## rhombohedral CuInSe₂ (copper indium diselenide) (space group R3m, no. 160)
PET-OMat-S (machine-learned potential) results
energy relative to the P-4m2 order: 44.98 meV/atom